Simulation summary

With r2SCAN, we obtain for Ni2Rh7 (P-31m, trigonal) a computed Eg of 0.00 eV.